DFT results

thoreaulite (SnTa2O6), In_Sn by r²SCAN with HSE06 band edges → E_ZPL (electron capture, initial charge 0) 1.64 eV, relaxation energy E_rel (electron capture, initial charge 0) 0.75 eV, mean energy of the phonons coupled to electron capture by a center of charge 0 49 meV, lower limit on the Huang–Rhys factor for electron capture by a center of charge 0 15.4, classical ΔEb for nonradiative electron capture at charge 0 0.26 eV, PL peak position for radiative electron capture by the 0 charge state 0.89 eV
Sr3N2 (#206) by r2SCAN → stiffness matrix element C11 89.2 GPa, stiffness matrix element C12 37.6 GPa, stiffness matrix element C44 22.4 GPa
CrMo3Ru2 (#166), -2.4% equibiaxial strain in (11-20) by PBEsol → lowest zone-center optical phonon frequency (negative if imaginary) 56.46 cm-1
Li5NbO5 (C2/m), Li vacancy, site 2a at 0 0 0 by r²SCAN with HSE06 band edges → number of unpaired electrons in the +2 charge state 1, number of unpaired electrons in the +1 charge state 0.00, number of unpaired electrons in the 0 charge state 1, number of unpaired electrons in the -1 charge state 0.00